- tetragonal Ca2Pt3GeSi4 (P-4m2, tetragonal): r2SCAN E above hull 47 meV atom⁻¹, cohesive energy 5.20 eV/atom, electronic density of states at the Fermi level N(EF) 0.38 per eV per atom, bare Sommerfeld coefficient 8.9 mJ/(mol K²), density 7.98 g/cc, SOC-corrected formation energy -0.812 eV/atom
- tetragonal Ti2FeIr2CuIn2 (P-4m2, tetragonal): r2SCAN E above hull 94 meV atom⁻¹, cohesive energy 5.03 eV/atom, electronic density of states at the Fermi level N(EF) 0.54 per eV per atom, bare Sommerfeld coefficient 10.16 mJ/(mol K²), density 11.19 g/cc, SOC-corrected formation energy -0.407 eV/atom
- tetragonal Fe2NiGa (P4/mmm, tetragonal): r2SCAN E above hull 38 meV atom⁻¹, cohesive energy 4.38 eV/atom, electronic density of states at the Fermi level N(EF) 0.69 per eV per atom, bare Sommerfeld coefficient 6.56 mJ/(mol K²), density 8.37 g/cc
- tetragonal AlSb (P42/mnm, tetragonal): r2SCAN+rVV10 vibrational entropy S_vib at T = 50 K 10.0 J/(mol K), vibrational entropy S_vib at T = 100 K 24.8 J/(mol K), vibrational entropy S_vib at T = 200 K 49.0 J/(mol K), vibrational entropy S_vib at T = 298 K 66.4 J/(mol K), vibrational entropy S_vib at T = 600 K 99.6 J/(mol K), vibrational entropy S_vib at T = 1000 K 124.6 J/(mol K) [experiment: AlSb (zincblende, F-43m): standard entropy = 63 J/(mol K) (298 K)]
- monoclinic Sc5ZrN4 (C2/m, monoclinic): r2SCAN E above hull 58 meV atom⁻¹, cohesive energy 6.20 eV/atom, electronic density of states at the Fermi level N(EF) 0.31 per eV per atom, bare Sommerfeld coefficient 7.4 mJ/(mol K²), density 4.37 g/cc
- rhombohedral Li4ZnGa2 (R-3m, rhombohedral): r2SCAN, harmonic ratio of upper to lower edge energy of the lowest-energy phonon gap with the r2SCAN meta-GGA (taken as 1 if gapless) 1.06, r2SCAN ZPE 43.7 meV atom⁻¹, S_vib(298 K, r2SCAN) 192.5 J/(mol K)
- cubic HfNb3Co8Cu4 (Pm-3m, cubic), lattice parameters set to HfNb3Co8Al4 values: PBEsol+DMFT Sommerfeld coefficient γ 15.98 mJ/(mol K²)
- SrPd6As2 (P4/mmm): r2SCAN E above hull 83 meV atom⁻¹, cohesive energy 4.07 eV/atom, electronic density of states at the Fermi level N(EF) 0.61 per eV per atom, bare Sommerfeld coefficient 13.05 mJ/(mol K²), density 9.05 g/cc